First-principles data

formula; space group; system; method; remark; result
L12 Pt3In; Pm-3m; -; vdW-DF; -; lowest zone-center optical phonon frequency (negative if imaginary) 84.45 cm^-1
non-crystalline Hf₂₅.₁Sr₁₂.₄O₆₂.₅; -; -; r2SCAN+rVV10; "a learned potential made the glass; this method failed its lab check; its conductivities tend to be low"; "κAF(300 K) 0.709 W/(m·K); coefficient of thermal diffusivity at 300 K 0.308 mm²/s"
columbite-type MgV₂O₆; No. 60; -; r2SCAN meta-GGA; -; "elastic constant C11 257 GPa; elastic constant C12 94.8 GPa; elastic constant C13 109 GPa; elastic constant C22 212 GPa; elastic constant C23 108 GPa; elastic constant C33 260 GPa"
Ba₅O₄; No. 87; -; r2SCAN+rVV10; -; "elastic constant C11 90.3 GPa; elastic constant C12 30.0 GPa; elastic constant C13 32.5 GPa; elastic constant C33 98.6 GPa; elastic constant C44 28.8 GPa; elastic constant C66 30.0 GPa"
K2CO3; P63/mmc; -; HSE06 hybrid DFT; -; calculated electronic band gap 5.23 eV
C₂₀H₃₆N₂O₄; No. 2; -; r2SCAN+rVV10 shifted to the HSE06 gap; -; "refractive index n for 589 nm light polarised at 36° to the c axis 1.52; index of refraction at 51° to the b-axis for a wavelength of 589 nm 1.63; index of refraction at 40° to the b-axis for a wavelength of 589 nm 1.67"
TlH₂PO₄; No. 14; p-type conduction; HSE06 + spin-orbit coupling; -; "thermoelectric power at 300 K and a carrier density of 1e+18 cm⁻³ 629 μV K⁻¹; thermoelectric power at 300 K and a carrier density of 1e+19 cm⁻³ 432 μV K⁻¹; thermoelectric power at 300 K and a carrier density of 1e+20 cm⁻³ 239 μV K⁻¹; thermoelectric power at 300 K and a carrier density of 1e+21 cm⁻³ 89 μV K⁻¹"
Cs₂WBr₄F₂; No. 139; -; r2SCAN+U+rVV10; -; "energy above the convex hull 67 meV per atom; calculated density 4.63 g/cm³"
BaGeTeO₆; No. 188; CB electrons; HSE06 + spin-orbit coupling; -; "thermoelectric power at 300 K and a carrier density of 1e+18 cm⁻³ -400 μV K⁻¹; thermoelectric power at 300 K and a carrier density of 1e+19 cm⁻³ -209 μV K⁻¹; thermoelectric power at 300 K and a carrier density of 1e+20 cm⁻³ -72 μV K⁻¹"
CaCdVO₃Te; No. 4; -; r2SCAN meta-GGA; the magnetic order is undecided; "maximum atomic magnetic moment μ_max 0.73 Bohr magnetons; μ_0M_s 0.08 T; energetic preference for ferromagnetism over the lowest-lying alternative ordering 0.0 meV per magnetic atom"
Mg₃Cu₈Ga; No. 160; -; r2SCAN meta-GGA; -; "reflectivity at 450 nm 63 %; reflectivity at 550 nm 71 %; reflectivity at 633 nm 69 %; reflectivity at 650 nm 68 %"
C₇H₃AgN₂O₆; No. 14; -; r2SCAN+rVV10; -; hole mass along the a-axis 3.7 mₑ